First-principles data

Calculations on PdSe2O5 (C2/c) with r2SCAN+rVV10 and r2SCAN yield a Fröhlich coupling constant α for electrons of 2.66, an e⁻ polaron binding energy of 138 meV, a Fröhlich α (holes) of 2.99 and an E_b (hole polaron) of 157 meV. Calculations on the (1 1 0) facet of CaBe13 (Fm-3c) (top layer a half layer of CaBe, then Be) with r2SCAN meta-GGA yield a direction-averaged surface stress (tensile positive) of 1.0 N/m. Calculations on C16H10BrNO3 (P-1) with r2SCAN+rVV10 yield a hole mass m_h at 23 degrees from [111] of 2.9 m0, an effective hole mass along a direction 17 degrees from the crystallographic b axis of 4.8 m0 and a hole mass m_h at 23 degrees from [10−1] of 15 m0. Calculations on MgCd2ZnS4 (P-42m) (on the lattice of MgCd2ZnSe4) with DFT (PBEsol) yield a mean nearest-neighbour distance of 2.515 Å and an average S-site bond length (4 nearest neighbors) of 2.573 Å. With r2SCAN+rVV10 with HSE06 band edges, we obtain for Mg on Ba's site in BaMgTe2 (Pnma) (in the growth that favours it most) a formation energy for E_F in the middle of the band gap of 0.58 eV. With r2SCAN meta-GGA, we obtain for Sr2Pd2Si (C2/c) an absorption cross section per particle volume (C_abs/V) for a small sphere immersed in water, 400 to 700 nm of 28 μm²/μm³ and an absorption cross section per particle volume (C_abs/V) for a small sphere immersed in water, 700 to 1350 nm of 5.2 μm²/μm³. Calculations on C6H6N2OS2 (P21) (external pressure of 2 GPa) with r2SCAN+D3(BJ) (remark: without LO-TO splitting) yield a highest Γ-point phonon frequency of 3527 1/cm. Calculations on NiCu2In (P4/mmm) (constrained to the NiCu2Al lattice) with DFT (PBEsol) yield a ⟨ρλ⟩ (orientational average) of 7.112 10⁻¹⁶ Ω m², a ρ_0λ within the basal plane of 6.910 10⁻¹⁶ Ω m² and a ρλ along the c-axis of 7.552 10⁻¹⁶ Ω m². Calculations on Sn2SbSe (P4mm) with r2SCAN+rVV10 yield a Sn 5s projected DOS at the Fermi level (states/eV per Sn atom) of 0.087, a Sn 5p projected DOS at the Fermi level (states/eV per Sn atom) of 0.16, a Sb 5s projected DOS at the Fermi level (states/eV per Sb atom) of 0.037, a Sb 5p projected DOS at the Fermi level (states/eV per Sb atom) of 0.36 and a Se 4p projected DOS at the Fermi level (states/eV per Se atom) of 0.086. Calculations on a neutral vacancy on the iron sublattice in Fe2CoSnN (P4/mmm) (30 atoms/cell) with PBEsol+DMFT yield a maximum long-time d-shell magnetic moment in the paramagnetic phase of 1.211 μ_B and a largest instantaneous d-electron local moment of 2.043 μ_B. With r2SCAN meta-GGA, we obtain for La2Rh8As (Amm2) an intensity reflection coefficient at 450 nm of 57 %, an intensity reflection coefficient at 550 nm of 60 %, an intensity reflection coefficient at 633 nm of 65 % and an intensity reflection coefficient at 650 nm of 66 %. With r2SCAN with HSE06 band edges, we obtain for the a-HfO2–largely disordered Ru3Lu interface (remark: a learned potential made the glass; doubtful) a p-type Schottky barrier height of 3.939 eV. Calculations on γ-gallium(II) selenide (at T = 600 K) with r2SCAN+rVV10 yield a median speed of the phonons responsible for heat conduction along the easiest heat-flow direction of 1.9 km/s and a τ_median of heat carriers along the axis of largest κ of 20 ps. With r2SCAN meta-GGA, we obtain for Sr2RuIrSi2 (P-4m2) a principal EFG component V_zz at the Sr site of -3.06 ×10²¹ V/m², an EFG asymmetry (Sr) of 0.03, an absolute value of the nuclear quadrupole coupling constant of strontium of 22.6 MHz, a highest nuclear quadrupole resonance frequency of strontium of 3.76 MHz, a principal EFG component V_zz at the Ru site of 5.81 ×10²¹ V/m² and an EFG asymmetry (Ru) of 0.00. With DD-r2SCANH with spin-orbit coupling, we obtain for tetragonal AGS a calculated bandgap energy of 2.59 eV. In the lab, AgGaS2 (I-42d) shows a band gap of 2.73 eV (chalcopyrite, 300 K). Calculations on the K(110)–RuB2(210) interface with r2SCAN+rVV10 yield an interface separation energy of 1.46 J/m2, an interfacial work of adhesion (bounded above by 2γ of the metal) of 0.26 J/m2, a θ_c of 0 deg and an interface spacing of 1.62 Å. Calculations on Ag4Zn (C2/m) with r2SCAN meta-GGA yield a volume of 16.6 Å^3/atom. Calculations on ScInN2 (R3m) (under biaxial strain of -1% in the (0001) plane) with DFT (PBEsol) yield a volume of 14.7 Å^3/atom. With r2SCAN meta-GGA, we obtain for V5Ge2Si (I4/mcm) (remark: The state that began with all its spins parallel has lost its moments, and lies 6.4 meV per spin above this order in r2SCAN, which is far less than parallel spins do in the model. So its spins don't follow the model, and none of these values can be relied on) a T_N of 265 K, a magnetic ordering temperature in the mean-field approximation of 392 K, a T_CW of -474 K, a spin wave (SW) bandwidth W_SW of 382 meV and a maximum magnon propagation speed of 130 km/s. Calculations on Al on Si's site next to interstitial Na in alpha-quartz SiO2 (P3221) with HSE06 hybrid DFT yield a pair binding energy (energy cost of separating the pair) for E_F at the VBM of 0.17 eV, a pair binding energy (energy cost of separating the pair) for E_F at midgap of 1.22 eV and a pair binding energy (energy cost of separating the pair) for neutral defects of 7.30 eV. Calculations on CuZn2(AsO4)2 (P-1) with r2SCAN meta-GGA yield a relative change in cell parameter a (%) for a relative volume change of 1% of 0.20, a percent change in lattice parameter b per 1% change in volume of 0.35 and a percent change in lattice parameter c per 1% change in volume of 0.38. Calculations on Gd3SbO3 (C2/m) with r2SCAN meta-GGA (remark: without LO-TO splitting) yield a highest Γ-point phonon frequency of 522 1/cm. With r2SCAN+rVV10, we obtain for C24H14O (P21) a principal EFG component V_zz at the O site of 15.2 ×10²¹ V/m², an EFG asymmetry (O) of 0.61, an absolute value of the nuclear quadrupole coupling constant of oxygen of 9.43 MHz and a highest nuclear quadrupole resonance frequency of oxygen of 2.66 MHz. With r2SCAN meta-GGA, we obtain for Sc5TiAu4 (P4/mmm) a magnetic moment of 0.00 μB per atom.